Computed values

Ge2Si4As [P-3m1] | r²SCAN+D4 | volume of the unit cell 302.3 Å³ | number of formula units Z 2
SeS5 [C2] | MACE-MPA-0+D3(BJ) (machine-learned potential) (remark: doubtful: it relaxed to a cell whose proportions differ from the given one's by over 8%) | unit-cell volume 328.7 Å³ | number of atoms in the cell 12